Computed values

hybrid DFT (HSE06) gives SrSb2O6 in C2/m a total spin moment of 0.00 μB/formula unit.
DFT (PBEsol) predicts that 4Hb-tantalum diselenide has a total spin moment of 0.00 μB/formula unit.
DFT (r2SCAN) predicts that monoclinic Ra2AmF8 in No. 12 has a total spin moment of 5.00 μB/formula unit.
DFT (r2SCAN) gives Ag2BaGaTe4 in I-42m a total spin moment of 0.00 μB/formula unit.
DFT (r2SCAN) predicts that tetragonal Ba2Mn2OSe2F2 in No. 139 has a total spin moment of 0.00 μB/formula unit.
r²SCAN+rVV10 predicts that BaPd2Cd3 in P6/mmm has a total spin moment of 0.00 μB/formula unit.
r²SCAN+rVV10 gives tetragonal CuAlSiSe4 in No. 82 a total spin moment of 0.00 μB/formula unit.
DFT (PBE) gives cubic Hf4OsCu3 in No. 229 a total spin moment of 0.00 μB/formula unit.
DFT (r2SCAN) predicts that Lu2Mn3Fe in R-3m has a total spin moment of 0.00 μB/formula unit.
DFT (r2SCAN) gives orthorhombic BeB2C2 in No. 59 a total spin moment of 0.00 μB/formula unit.
r²SCAN+rVV10 gives triclinic Fe3TaSe5 in No. 2 (remark: the magnetic order is undecided) a total spin moment of 2.50 μB/formula unit.
DFT (PBEsol) predicts that hexagonal Zr5RuSb3 in No. 193 has a total spin moment of 0.00 μB/formula unit.